Formula & Symmetry & Method & Result \\
\hline
cubic Cr$_{23}$C$_6$ & Fm$\bar{3}$m, No. 225 & DFT-r2SCAN & Young's modulus 255 GPa \\
orthorhombic AgBaAs$_2$ & Cmcm, No. 63 & r²SCAN+rVV10 & interband part of Im ε(ω) at a photon energy of 0.5 eV 26; interband part of Im ε(ω) at a photon energy of 0.75 eV 13; interband part of Im ε(ω) at a photon energy of 1 eV 5.8; interband part of Im ε(ω) at a photon energy of 1.25 eV 4.8; interband part of Im ε(ω) at a photon energy of 1.5 eV 4.5; interband part of Im ε(ω) at a photon energy of 2 eV 5.0 \\